formula  symmetry  theory  result
ScNb2B6  P6/mmm  BEEF-vdW  conventional cell volume 84.38 Å³; number of atoms in the cell 9; volume per atom 9.375 Å³
Na6MnCl8  Fm-3m  PET-OMat-S (machine-learned potential)  conventional cell volume (60 atoms) 1454 Å³
Na4CaCr3O12  I-42d  r2SCAN  conventional cell volume (80 atoms) 1077 Å³
gamma-molybdenum monocarbide  P-6m2  PBEsol  conventional cell volume (2 atoms) 20.31 Å³